Calculated properties

Formula & Space group & Case & Theory & Remark & Stabilisation energy of the self-trapped state [eV] \\
\hline
CdS & P63mc & self-trapped hole & r2SCAN+rVV10 & no self-trapped carrier was found & 0.00 \\
monoclinic Cu$_2$HgSiTe$_2$Se$_2$ & C2, monoclinic & excess electron self-trapped as a small polaron & r2SCAN+rVV10 & no self-trapped carrier was found & 0.00 \\